Calculated properties

Q: What does DFT (r2SCAN) give for CaNa₅H₇ [Cmcm, no. 63]?
A: The average partial charge on sodium by Bader partitioning is 0.82 e, the average partial charge on calcium by Bader partitioning is 1.49 e and the average partial charge on hydrogen by Bader partitioning is -0.80 e.

Task: estimate the r²SCAN+U result for FeZnBiLaO₆ [Pc, no. 7].
Answer: average partial charge on lanthanum by Bader partitioning 2.18 e, average partial charge on bismuth by Bader partitioning 2.13 e, average partial charge on zinc by Bader partitioning 1.29 e, average partial charge on iron by Bader partitioning 1.87 e and average partial charge on oxygen by Bader partitioning -1.25 e